r2SCAN+rVV10 run on trigonal Mg2Ga2Te2S3 (P-3m1) finished: formation energy = -1.03 eV/atom
MS0 run on trigonal In2AlNAs2 (P3m1) finished: formation energy = -0.22 eV/atom
HSE06 run on triclinic MnAl2S2Se2 (P1) finished: formation energy = -1.13 eV/atom
r2SCAN run on MnIr0.25Pd0.75 (P4/mmm), random alloy finished: formation energy = -0.51 eV/atom
r2SCAN run on ScRu2Be2 (P4/mbm) finished: formation energy = -0.48 eV/atom
r2SCAN+U run on triclinic YCoW2O8 (P-1) finished: formation energy = -2.47 eV/atom
vdW-DF-C09 run on cubic TaRu4Au (F-43m) (remark: doubtful: it includes the strain energy of another functional's geometry) finished: formation energy = 0.24 eV/atom
r2SCAN+rVV10 run on rhombohedral FrTbTe2 (R-3m) finished: formation energy = -1.63 eV/atom
r2SCAN+rVV10 run on orthorhombic Cs3RuO3 (Cmcm) finished: formation energy = -1.37 eV/atom
r2SCAN+rVV10 run on monoclinic Cs2YGaCl6 (P21/c) finished: formation energy = -2.23 eV/atom
PBEsol run on rhombohedral BaNi2Si (R-3m) finished: formation energy = -0.47 eV/atom
r2SCAN run on tetragonal Hf2VPd (P4/mmm) finished: formation energy = -0.37 eV/atom
PBEsol run on tetragonal VPd2Ge (I4/mmm) (remark: not the ground state) finished: formation energy = -0.31 eV/atom
r2SCAN run on BaY6Mg2O12 (P-6) finished: formation energy = -3.42 eV/atom
MACE-MPA-0 (machine-learned potential) run on tetragonal Au3Al (I4/mcm) finished: formation energy = -0.20 eV/atom
r2SCAN run on monoclinic La4Ni2In3 (P2/m) finished: formation energy = -0.54 eV/atom
vdW-DF3-opt2 run on tetragonal Ta2HfC2Si (I4mm) finished: formation energy = -0.38 eV/atom
r2SCAN run on La2Ag5Zn5 (Pmmm) finished: formation energy = -0.27 eV/atom
vdW-DF-cx run on Hg2SnGeAs4 (I-4) (remark: doubtful: it includes the strain energy of another functional's geometry) finished: formation energy = 0.07 eV/atom
LAK run on orthorhombic Ba5In4Te4S7 (Imm2) finished: formation energy = -1.57 eV/atom
r2SCAN run on monoclinic Ca11Fe2N10 (Cm) finished: formation energy = -0.89 eV/atom
r2SCAN run on BiAuO3 (Cmcm) finished: formation energy = -0.65 eV/atom
rev-vdW-DF2 run on hexagonal WB4 (tungsten tetraboride) (P63/mmc) finished: formation energy = -0.24 eV/atom
PET-MAD-S 1.6 (machine-learned potential) run on tetragonal Li2RaSiSe4 (I-42m) finished: formation energy = -1.35 eV/atom